DFT results

## CsSmGeS₄ [No. 19]
r2SCAN+rVV10 results
stiffness matrix element C44: 10.8 GPa
stiffness matrix element C55: 6.7 GPa
stiffness matrix element C66: 14.8 GPa

## Ba₃PdIn₃Sn₂ [No. 189]
r²SCAN results
width of the hyperbolic frequency range: 0.00 eV
interband ε2 averaged over 800–2500 nm: 30

## MgCoBO₄ [No. 62], Si-on-B substitution
r2SCAN with HSE06 band edges results
300 K emission peak width (FWHM) for capture of a VBM hole by the 0 charge state: 0.51 eV

## CaNbF7 [P21/m]
r²SCAN results
stiffness matrix element C44: 43.3 GPa
stiffness matrix element C55: 37.1 GPa
stiffness matrix element C66: 15.7 GPa
stiffness matrix element C15: -8.3 GPa
stiffness matrix element C25: 2.6 GPa
stiffness matrix element C35: 27.3 GPa